FrLa2CuS4 [Cmcm] by r2SCAN+rVV10 shifted to the HSE06 gap => refractive index at 589 nm for light polarized along a 2.52, n (E ∥ b, λ = 589 nm) 2.43, refractive index n_c at 589 nm 2.60
C18H14AuCl2PS [P-1, triclinic] by r2SCAN+rVV10 shifted to the HSE06 gap => n (λ = 589 nm, E at 35° to a) 1.84, refractive index at 29° from [001] at a wavelength of 589 nm 2.03, 589 nm refractive index along an indicatrix axis inclined at 25° to b 2.08
PbSr2O4 [Pbam, orthorhombic] by r2SCAN shifted to the HSE06 gap => refractive index at 589 nm for light polarized along a 2.10, n (E ∥ b, λ = 589 nm) 2.15, refractive index n_c at 589 nm 2.14
YTl2KBr6 [R3, rhombohedral] by r2SCAN+rVV10 shifted to the HSE06 gap => index of refraction at 589 nm for light polarized perpendicular to the c-axis 1.96, refractive index n_c at 589 nm 1.92
N2H8PdCl6 [P21/c, monoclinic] by r2SCAN+rVV10 shifted to the HSE06 gap => refractive index n for 589 nm light polarised almost normal to the a–b plane 2.26, n (E ∥ b, λ = 589 nm) 2.30, n (λ = 589 nm, E at 4° to a) 2.30
C15H14N4O6 [P-1, triclinic] by r2SCAN+rVV10 shifted to the HSE06 gap => 589 nm refractive index along an indicatrix axis inclined at 37° to b 1.61, n (λ = 589 nm, E at 11° to a) 2.48, refractive index at 33° from [001] at a wavelength of 589 nm 3.22
HgAg2Rb2Cl6 [R-3m, rhombohedral] by r2SCAN+rVV10 shifted to the HSE06 gap => index of refraction at 589 nm for light polarized perpendicular to the c-axis 1.95, refractive index n_c at 589 nm 1.84
UO2Cl2·H2O [P21/m, monoclinic] by r2SCAN shifted to the HSE06 gap + SOC => refractive index at 27° from [001] at a wavelength of 589 nm 1.75, n (λ = 589 nm, E at 18° to a) 1.78, n (E ∥ b, λ = 589 nm) 1.85; vs experiment: UO2Cl2(H2O) (phase not stated): refractive index = 1.672 (at 589 nm, least principal value)